hybrid DFT (HSE06) run on PtK₂S₂ (space group Immm, No. 71) finished: calculated band gap = 2.38 eV
DFT (r2SCAN) run on Ag₃Sr₂Ba₂ (space group C2/m, No. 12) finished: volume = 41.4 Å³ per atom
DFT (r2SCAN) run on IrAlBiO₆ (space group P-31c, No. 163) finished: bulk over shear modulus = 1.91, longitudinal sound speed = 5.44 km/s, transverse sound speed = 3.02 km/s, mean sound speed = 3.36 km/s, Debye temperature = 436 K, minimum lattice thermal conductivity = 1.2 W/(m K)
r2SCAN with spin–orbit coupling run on LaAlTe2 (space group Pm), electrons (remark: The undoped crystal's own electrons and holes change the coefficient by 10 μV/K or more up to 10¹⁸ per cm³ at 600 K and up to 10¹⁹ at 900 K, and the second set's often at heavier doping and lower temperature too. Those values, of which some even have their sign reversed, hang on the gap, and on giving electrons and holes the same relaxation time. r2SCAN usually makes a gap too narrow. HSE06 gives these bands a gap of 0.56 eV) finished: highest power factor over relaxation time (300 K) = 12 ×10¹⁰ W/(m K² s), highest power factor over relaxation time (600 K) = 37 ×10¹⁰ W/(m K² s), highest power factor over relaxation time (900 K) = 61 ×10¹⁰ W/(m K² s)